First-principles data

At the r²SCAN level, La2MgRh3Sb4 (P-4m2) shows a formation energy of -0.91 eV/atom.
At the r²SCAN level, CoTi<sub>2</sub>B<sub>2</sub> (P4/mbm, No. 127) shows a formation energy of -0.79 eV/atom.
According to BLYP, VNb<sub>2</sub>Si<sub>2</sub> (P4/mbm, No. 127) has a formation energy of -0.39 eV/atom.
According to r²SCAN, Pt<sub>2</sub>La<sub>3</sub>Ge<sub>4</sub> (C2/m, No. 12) has a formation energy of -1.03 eV/atom.
According to r²SCAN, In<sub>3</sub>LaSr<sub>2</sub> (Cmmm, No. 65) has a formation energy of -0.57 eV/atom.
At the r²SCAN level, IrCaNa<sub>2</sub>O<sub>4</sub> (P2/m, No. 10) shows a formation energy of -1.80 eV/atom.
At the r²SCAN level, Eu3In2O7 (Cmc21) shows a formation energy of -2.63 eV/atom.
At the r²SCAN level, In<sub>8</sub>CuMg<sub>2</sub> (P4/mmm, No. 123) shows a formation energy of -0.04 eV/atom.
At the r²SCAN level, TiO2 (P-3m1) shows a formation energy of -3.15 eV/atom. When TiO2 (phase not stated) is measured, the formation enthalpy is -944.7 kJ/mol (298 K).
At the r²SCAN level, GdTaO4 (P2/c) shows a formation energy of -3.51 eV/atom.
At the r²SCAN level, NbRh2 (Cmcm) shows a formation energy of -0.46 eV/atom.
At the r2SCAN+U level, Nd2Cu2O5 (Pbam) shows a formation energy of -2.41 eV/atom.